First-principles data

Q: What does r²SCAN+SOC give for La3Sb2Te [P-3m1]?
A: The volume of the unit cell (Z = 1) is 209.9 Å³.

Q: What does r²SCAN+rVV10 give for GeLaPt [I41md]?
A: The cell volume (Z = 4) is 273.4 Å³.

Q: What does r²SCAN give for Al3IrTa2 [P63/mmc]?
A: The cell volume V is 183.0 Å³ and the number of formula units Z is 2.

Q: What does PET-OMat-S (machine-learned potential) give for orthorhombic ferrous disulfide?
A: The volume of the unit cell (Z = 2) is 81.39 Å³.

Q: What does r²SCAN+D4 give for AlOCl (aluminum chloride oxide) [Pmmn]?
A: The cell volume V is 88.98 Å³, the number of atoms in the cell is 6 and the volume per atom is 14.83 Å³.

Task: estimate the r²SCAN result for AsBi3O4Se3 [Amm2].
Answer: unit cell volume (Z = 2) 427.4 Å³

Q: What does PBEsol give for AlGaIn2O6 [Cm]?
A: The volume of the unit cell (20 atoms) is 227.2 Å³.

Q: What does r²SCAN give for Cd2Se3Zn [Cmc21]?
A: The cell volume is 639.4 Å³ and the number of atoms in the cell is 24.

Q: What does PBEsol give for Co2PtTe6 [P-31m]?
A: The cell volume V is 202.9 Å³ and the number of formula units Z is 1.

Task: estimate the r²SCAN+D4 result for NbOBr2 (niobium oxydibromide) [P-1].
Answer: unit cell volume 186.4 Å³, number of formula units Z 2 and volume per atom 23.30 Å³

Q: What does LDA give for OsB2 [P63/mmc]?
A: The unit cell volume (Z = 2) is 53.36 Å³ and the volume per atom is 8.893 Å³.

Q: What does r²SCAN give for HfPd12Y3 [P4/mmm]?
A: The unit cell volume (Z = 1) is 268.8 Å³.

Q: What does PBEsol give for NaCl-type tin antimonide?
A: The volume of the conventional unit cell is 226.2 Å³, the number of atoms in the cell is 8 and the volume per atom is 28.27 Å³.

Q: What does r²SCAN give for CoH6NiSc [P-6m2]?
A: The conventional cell volume (Z = 1) is 61.29 Å³.

Task: estimate the r²SCAN+U+rVV10 result for GeMnO6Te [P3].
Answer: cell volume V 98.64 Å³ and number of formula units Z 1

Q: What does rev-vdW-DF2 give for BiMnSe3 [C2/m]?
A: The unit cell volume (Z = 4) is 493.3 Å³.

Task: estimate the PBE+U result for KNa3NiO3 [Cc].
Answer: unit cell volume 518.1 Å³ and number of atoms in the cell 32

Q: What does r²SCAN give for GeI3Na [R3m]?
A: The unit-cell volume (hexagonal axes) is 682.1 Å³, the number of formula units Z is 3 and the volume per atom is 45.47 Å³.

Task: estimate the PET-OMAD-S (machine-learned potential) result for Pt3SeTe5 [P31m].
Answer: cell volume V 214.3 Å³ and number of atoms in the cell 9

Q: What does PET-OMat-S (machine-learned potential) give for Sr2PdPtAu2Al4 [Amm2]?
A: The volume of the conventional unit cell (20 atoms) is 424.3 Å³.

Task: estimate the LDA result for AsNbPTa [Cm].
Answer: unit cell volume 257.5 Å³, number of atoms in the cell 16 and volume per atom 16.09 Å³

Q: What does MACE-MPA-0 (machine-learned potential) give for CsLiTaNbO6 [R3m]?
A: The unit cell volume (hexagonal axes) is 424.6 Å³, the number of formula units Z is 3 and the volume per atom is 14.15 Å³.

Task: estimate the r²SCAN result for CdPdTi6 [Pm-3].
Answer: unit cell volume 133.8 Å³ and number of formula units Z 1

Task: estimate the r²SCAN+SOC result for CsF3Ge [R3c].
Answer: volume of the conventional unit cell (hexagonal axes, Z = 6) 657.4 Å³

Task: estimate the r²SCAN result for CdS2Se2Zn3 [Cm].
Answer: unit cell volume 360.9 Å³ and number of formula units Z 2

Q: What does r²SCAN give for Hf2Pt9Ti [P4/mmm]?
A: The cell volume V is 189.0 Å³ and the number of formula units Z is 1.

Q: What does r²SCAN give for IrO7Sr4 [P-421m]?
A: The conventional cell volume is 433.0 Å³ and the number of atoms in the cell is 24.

Q: What does r²SCAN+U give for BaBr6TlU [P-31c]?
A: The conventional cell volume (18 atoms) is 756.9 Å³.

Task: estimate the PBE result for PtNi3GeSi3 [Pm].
Answer: unit-cell volume 107.7 Å³, number of atoms in the cell 8 and volume per atom 13.46 Å³

Task: estimate the PBEsol result for wurtzite CdTe [P63mc].
Answer: conventional cell volume (Z = 2) 136.9 Å³ and volume per atom 34.23 Å³

Q: What does r²SCAN give for Mn2CoGa [Imm2]?
A: The cell volume V (8 atoms) is 104.8 Å³.

Q: What does PBEsol give for Fe4IrPdSi2 [P-4m2]?
A: The unit cell volume is 96.23 Å³, the number of atoms in the cell is 8 and the volume per atom is 12.03 Å³.